DFT results

Compound; Space group; Theory; Remark; Maximum local moment m_max [μB]; Magnetization [T]; Absolute value of the spin polarization at EF [%]; min(E_non-FM) − EFM [meV per magnetic atom]
GdNiB4; Cmmm; DFT (r2SCAN); the magnetic order is undecided; 6.94; 0.00; 0.0; -3